EAM (force field) gives orthorhombic Au2AgPd5 (space group Cmmm, No. 65) a cell volume V of 248.0 Å³ and a number of formula units Z of 2.

vdW-DF3-opt1 predicts that WRu2Zn (space group Fm-3m) has a cell volume V of 223.4 Å³, a number of atoms in the cell of 16 and a volume per atom of 13.96 Å³.